Q: What does HSE06 (on a learned potential's structures, which DFT didn't relax again where its forces were small, with any size correction from that potential's own relaxations, and in HSE06's lattice) give for MgZrO3 in R-3 (ion: Cu, by: interstitial, directions: 1)?
A: The copper interstitial migration energy along the most favorable pathway (HSE06) is 1.363 eV.